DFT results

- Y₄C₇ in P2₁/c, monoclinic, for T = 300 K: r2SCAN meta-GGA lattice thermal conductivity (a) 8.1 W/(m K), lattice thermal conductivity (b) 5.6 W/(m K), lattice thermal conductivity (c) 5.8 W/(m K)